DFT results

La2AuAg3 (Pmm2), at 4 GPa; r2SCAN; lowest q = 0 optical phonon frequency ν_opt (minus sign if imaginary): 55.61 1/cm
La3SnO (#221), (001) plane strained biaxially by +1.6%, remaining dimensions unchanged; SevenNet-0 (machine-learned potential); lowest q = 0 optical phonon frequency ν_opt (minus sign if imaginary): 30.30 1/cm
α-BiFeO3, -1.5% [0001] uniaxial strain, lateral dimensions fixed; HSE06; lowest q = 0 optical phonon frequency ν_opt (minus sign if imaginary): 79.72 1/cm
Sr2AlTaO6 (#12); MACE-MPA-0 (machine-learned potential); lowest q = 0 optical phonon frequency ν_opt (minus sign if imaginary): 18.10 1/cm
SiC (#38); HSE06; lowest q = 0 optical phonon frequency ν_opt (minus sign if imaginary): 157.7 1/cm
ordered Cd0.6Hg0.4S0.8Te0.2 (#44); r2SCAN; lowest q = 0 optical phonon frequency ν_opt (minus sign if imaginary): 14.01 1/cm
Cd5ZnSSe5 (#146), under biaxial strain of +0.5% in the (0001) plane; HSE12s; lowest q = 0 optical phonon frequency ν_opt (minus sign if imaginary): 41.01 1/cm
LuNi4Au (F-43m); PET-OMat-S (machine-learned potential); lowest q = 0 optical phonon frequency ν_opt (minus sign if imaginary): 101.1 1/cm
LuSi (#63); r2SCAN; lowest q = 0 optical phonon frequency ν_opt (minus sign if imaginary): 111.7 1/cm
ZrTa2Rh9 (#164); PBEsol; lowest q = 0 optical phonon frequency ν_opt (minus sign if imaginary): 101.3 1/cm
TaNi2Cu (#123); MACE-MPA-0 (machine-learned potential); lowest q = 0 optical phonon frequency ν_opt (minus sign if imaginary): 112.1 1/cm
SnPbSi (P-3m1); PBEsol; lowest q = 0 optical phonon frequency ν_opt (minus sign if imaginary): 20.26 1/cm
TiPdNiAu (#119); r2SCAN; lowest q = 0 optical phonon frequency ν_opt (minus sign if imaginary): 145.1 1/cm; ρ_ab (phonon-limited, 300 K): 12.17 μΩ·cm; c-axis electron-phonon resistivity at 300 K: 9.428 μΩ·cm; electron-phonon coupling constant λ: 0.161; electron mean free path (EMFP) at 300 K: 13.79 nm
MoSi2-type Ti2Pd (I4/mmm); HSE06; lowest q = 0 optical phonon frequency ν_opt (minus sign if imaginary): 150.3 1/cm
ordered Hf0.5Zr1.5Pd (#99), at a pressure of 4 GPa; r2SCAN; lowest q = 0 optical phonon frequency ν_opt (minus sign if imaginary): 71.66 1/cm
LaAuSn (#186); PBEsol; lowest q = 0 optical phonon frequency ν_opt (minus sign if imaginary): 56.40 1/cm